Calculated properties

Compound; Symmetry; Case; Method; Remark; Result
Sr2P4O12·6H2O; P-1; holes; HSE06 + spin-orbit coupling; The holes are so heavy that they may hop rather than move in bands, which the calculation assumes; "maximum PF/τ at room temperature 3.7 ×10¹⁰ W/(m K² s); maximum PF/τ at 600 K 4.2 ×10¹⁰ W/(m K² s); maximum PF/τ at 900 K 4.3 ×10¹⁰ W/(m K² s)"
GaS; P-6m2; holes; r2SCAN + spin-orbit coupling; -; "maximum PF/τ at room temperature 7.7 ×10¹⁰ W/(m K² s); maximum PF/τ at 600 K 17 ×10¹⁰ W/(m K² s)"
Al2 N2 O3 Si1 Sr1; No. 19; positive charge carriers (holes); r2SCAN + spin-orbit coupling; The holes are so heavy that they may hop rather than move in bands, which the calculation assumes; "maximum PF/τ at room temperature 6.6 ×10¹⁰ W/(m K² s); maximum PF/τ at 600 K 8.9 ×10¹⁰ W/(m K² s); maximum PF/τ at 900 K 9.2 ×10¹⁰ W/(m K² s)"
Cu1 Ga1 Ge1 S4; No. 82; CB electrons; r2SCAN + spin-orbit coupling; -; "maximum PF/τ at room temperature 7.7 ×10¹⁰ W/(m K² s); maximum PF/τ at 600 K 22 ×10¹⁰ W/(m K² s); maximum PF/τ at 900 K 38 ×10¹⁰ W/(m K² s)"